Calculated properties

formula  symmetry  system  theory  volume [Å³ per atom]
GaSbO4  P21/c  -  MACE-MPA-0 (machine-learned potential)  11.2
monoclinic HfNi3PdSb4Zr2  Pm  -1.6% (001) biaxial strain  PET-OMat-S (machine-learned potential)  19.2
tetragonal MnMoV6  P4/mmm  -  DFT-r2SCAN  13.3
cubic Cu3HfSe4  P-43m  -  r²SCAN-L  23.3
trigonal GaInP2  P3m1  -  DFT-HSE06  22.9
GaSiBO5  P21/c  -  r²SCAN+rVV10  11.4
rhombohedral AlAs4In3  R3m  -  SOGGA  26.6
orthorhombic Ir3O8Ru  Immm  +3% strain applied along the [100] axis  DFT-PBEsol  10.6